Computed values

Formula  Space group  System  Theory  Remark  Result
cubic Ca6 Ga1 In1 O2  Fm-3m  at 1 GPa  r2SCAN+SOC  -  DOS within ~0.2 eV of EF 0.658 states/eV per atom
Sr2Zn2Al  Immm  -  HSE12s  -  DOS within ~0.2 eV of EF 0.551 states/eV per atom
orthorhombic Mg2 Se4 Sn1 Zn1  Pmm2  -  DFT-LDA  -  DOS within ~0.2 eV of EF 0.140 states/eV per atom
tetragonal Au1 Cu1 In4  P4/mmm  -  WC  -  DOS within ~0.2 eV of EF 0.344 states/eV per atom
BaAu2Si  P63/mmc  -  r2SCAN meta-GGA  -  DOS within ~0.2 eV of EF 0.398 states/eV per atom; VRH shear modulus G 23.11 GPa; isotropic Young's modulus in the Voigt–Reuss–Hill (VRH) scheme 62.09 GPa; elastic modulus C11 104.2 GPa; elastic modulus C12 53.34 GPa; elastic modulus C13 47.33 GPa
trigonal BaSi2  P-3m1  -  HSE06 hybrid DFT  -  DOS within ~0.2 eV of EF 0.198 states/eV per atom; mean Fermi speed 6.334 10⁵ m/s
rhombohedral Cu1 N2  R-3m  on the lattice of CuO2  r2SCAN+rVV10  -  DOS within ~0.2 eV of EF 0.461 states/eV per atom; mean Fermi speed 3.866 10⁵ m/s
tetragonal Cd1 Co1 O2  P4/mmm  -  vdW-DF2  -  DOS within ~0.2 eV of EF 0.999 states/eV per atom; mean Fermi speed 1.275 10⁵ m/s; DOS spin polarization near EF -74.57 %; VRH shear modulus G 34.84 GPa; isotropic Young's modulus in the Voigt–Reuss–Hill (VRH) scheme 95.37 GPa; elastic modulus C11 209.3 GPa
orthorhombic Hf1 Sn1 Ti2  Cmcm  on the lattice of Ti2TaSn  AM05  -  DOS within ~0.2 eV of EF 0.720 states/eV per atom
tetragonal Al3 La2 Pd4 Si1  P-4m2  +2.4% biaxial strain in the (100) plane  DFT (PBEsol)  -  DOS within ~0.2 eV of EF 0.652 states/eV per atom; total energy per atom referenced to zero strain 10.77 meV per atom; mean biaxial stress (tension positive) 3.753 GPa
hexagonal In2 Ir1 Mg4 Ni1  P-6m2  -  r2SCAN meta-GGA  -  DOS within ~0.2 eV of EF 0.531 states/eV per atom
monoclinic Al2 In1 N1 Sb2  Cm  -  HISS  -  DOS within ~0.2 eV of EF 0.210 states/eV per atom
hexagonal Au3 B1 Ca1  P-6m2  -  r2SCAN meta-GGA  -  DOS within ~0.2 eV of EF 0.354 states/eV per atom; Drude ħω_p (rms average over x, y and z) 6.115 eV; ωp (basal plane) 5.106 eV; Drude plasma energy ħω_p along the c axis 7.749 eV; mean ρ0 × λ over crystal directions 12.03 10⁻¹⁶ Ω m²; bulk resistivity × MFP, basal plane 15.87 10⁻¹⁶ Ω m²
V2AlC MAX phase  P6_3/mmc  -1% biaxial strain in the (10-10) plane  r2SCAN+D3(BJ)-ATM  -  DOS within ~0.2 eV of EF 0.524 states/eV per atom; total energy per atom referenced to zero strain 2.987 meV per atom; mean biaxial stress (tension positive) -4.245 GPa
orthorhombic Al2 Nb1 Ti2  Amm2  -  HSE06 hybrid DFT  -  DOS within ~0.2 eV of EF 0.584 states/eV per atom
Ni3GeTe2  -  sheet, two layers, parallel, Te over Te  rVV10  -  DOS within ~0.2 eV of EF 0.638 states/eV per atom; interlayer binding energy of the bilayer 0.394 J m-2
tetragonal Cd1 Mg1 S1 Te1  I-4m2  at 4 GPa  v2-sregTM  doubtful: the average over energy may be far from the value at the Fermi level itself, and can even change the other way  DOS within ~0.2 eV of EF 0.056 states/eV per atom
cubic Ba1 Cr1 O3  Pm-3m  on the lattice of BaMoO3  r2SCAN+SOC  -  DOS within ~0.2 eV of EF 0.784 states/eV per atom; highest spin moment of any atom 2.229 Bohr magnetons; maximum absolute site-resolved orbital moment m_orb 0.038 Bohr magnetons
hexagonal Al3 Cu1 Y2 (10-10) surface  P6_3/mmc  4.8 Å film  r2SCAN+D3(BJ)-ATM  -  DOS within ~0.2 eV of EF 0.855 states/eV per atom
orthorhombic Co1 Ge2 Ir1  Pmc2_1  on the lattice of RuIrGe2  DFT (PBEsol)  -  DOS within ~0.2 eV of EF 0.478 states/eV per atom; DOS spin polarization near EF -29.24 %; highest spin moment of any atom 0.475 Bohr magnetons
Ti2V2SiGe  I4mm  -  DFT (PBEsol)  -  DOS within ~0.2 eV of EF 0.560 states/eV per atom
HfTiMo2N2  Pm  +2.25% shear strain between [001] and [010]  LAK  -  DOS within ~0.2 eV of EF 0.419 states/eV per atom
cubic Ga1 Mn2 Ti1  Fm-3m  on the lattice of TiRu2Ga  DFT (PBEsol)  doubtful  DOS within ~0.2 eV of EF 0.614 states/eV per atom; mean Fermi speed 1.831 10⁵ m/s; DOS spin polarization near EF -69.79 %; VRH shear modulus G 65.87 GPa; isotropic Young's modulus in the Voigt–Reuss–Hill (VRH) scheme 165.5 GPa; elastic modulus C11 177.1 GPa
trigonal C1 Hf2 N3 Zr2  P3m1  +3% biaxial strain in the (0001) plane  optB88-vdW  -  DOS within ~0.2 eV of EF 0.255 states/eV per atom